First-principles data

DFT-PBE run on Ba2AlS3Cl (P21/m) finished: unit-cell volume (14 atoms) = 433.0 Å³
DFT-r2SCAN run on Zr2Fe2In (Cmmm) finished: unit-cell volume = 182.5 Å³, number of formula units Z = 2
r2SCAN+U run on SnV2O5 (No. 15) finished: unit cell volume (32 atoms) = 358.7 Å³
DFT-PBEsol run on GaB3N4 (P-43m) finished: cell volume = 57.07 Å³, number of atoms in the cell = 8
r2SCAN+D3(BJ)-ATM run on Ba2ZnO3 (No. 62) finished: unit-cell volume = 407.0 Å³, number of formula units Z = 4
PBE+U run on 6H-B phase of Ba3NiSb2O9 finished: volume of the unit cell (30 atoms) = 433.5 Å³, volume per atom = 14.45 Å³
revTPSS run on SrTiO3 (STO) (No. 194) finished: conventional cell volume = 375.7 Å³, number of atoms in the cell = 30
DFT-r2SCAN run on SmCu4Be (No. 187) finished: cell volume V (Z = 1) = 85.98 Å³
r2SCAN+U+rVV10 run on ZnMn3O7·3H2O (No. 148) finished: unit-cell volume (hexagonal axes) = 1001 Å³, number of formula units Z = 6, volume per atom = 8.340 Å³
MS-B86bl run on NbAl (No. 194) finished: volume of the unit cell = 69.09 Å³, number of atoms in the cell = 4
DFT-r2SCAN run on MgTiNb2 (P4/nmm) finished: volume of the conventional unit cell = 1526 Å³, number of formula units Z = 20
rev-vdW-DF2 run on SnHgSe2 (P-6m2) finished: volume of the conventional unit cell = 288.4 Å³, number of atoms in the cell = 8, volume per atom = 36.06 Å³
PET-MAD-S 1.6 (machine-learned potential) run on Mg4CuAu3Sn4 (No. 215) finished: cell volume V (12 atoms) = 259.6 Å³
DFT (LDA) run on ZrNbGaC (No. 187) finished: unit cell volume (Z = 2) = 118.7 Å³
CHGNet 0.3.0+D3(BJ) (machine-learned potential) run on wurtzite aluminum antimonide finished: conventional cell volume = 115.1 Å³, number of formula units Z = 2
DFT-r2SCAN run on BaRh2Sn (No. 166) finished: unit cell volume (hexagonal axes) = 304.0 Å³, number of atoms in the cell = 12